Crystal  Symmetry  System  Method  Electronic specific heat coefficient [mJ/(mol K²)]
TiO  P-62m  -1.5% biaxial strain parallel to (0001)  PBEsol+DMFT  0.420
Sn6Mn5  Immm  at the lattice parameters of Mn5Ga6  PBEsol+DMFT  90.93
VTaSi6C8  Pm  -  PBEsol+DMFT  23.87
Fe3NiN  Pm-3m  -  PBEsol+DMFT  119.30
Co5Ge3  P63/mcm  (10-11) facet, 5.6-Å-thick slab  PBEsol+DMFT  105.28
ZnCu6O8  Fm-3m  -1.5% axial strain in the [111] direction  PBEsol+DMFT  48.57
Mg2NbAg3  P4/mmm  -  PBEsol+DMFT  7.572
Ti2C  Pbcn  -  PBEsol+DMFT  5.703
ZnV2Se4  C2/m  +0.5% biaxial strain in the (001) plane  PBEsol+DMFT  25.396
NbZrSe2Te2  P-3m1  -  PBEsol+DMFT  14.094
LuCo2Ge2  I4/mmm  -  PBEsol+DMFT  9.040
CoYSi  P4/nmm  -  PBEsol+DMFT  8.070